Calculated properties

| Formula | Space group | Functional | Result |
|---|---|---|---|
| NbO4Sc | #115 | PBE | cell volume 65.01 Å³; number of atoms in the cell 6; volume per atom 10.84 Å³ |
| Mo3Si3Ti2 | #72 | r2SCAN | unit-cell volume (32 atoms) 464.0 Å³ |
| Tc2TiV | #123 | r2SCAN | volume of the unit cell 113.4 Å³; number of atoms in the cell 8 |
| Ta2NbN3 | P-6 | PET-OMat-S (machine-learned potential) | unit cell volume (6 atoms) 69.87 Å³ |